First-principles data

Formula	Theory	Phonon entropy S_ph(50 K) [J/(mol K)]	Phonon entropy S_ph(100 K) [J/(mol K)]	Phonon entropy S_ph(200 K) [J/(mol K)]	Phonon entropy S_ph(298 K) [J/(mol K)]	Phonon entropy S_ph(600 K) [J/(mol K)]	Phonon entropy S_ph(1000 K) [J/(mol K)]
monoclinic Li2SnO3	DFT (r2SCAN)	5.4	23.4	69.0	111.0	201.6	274.8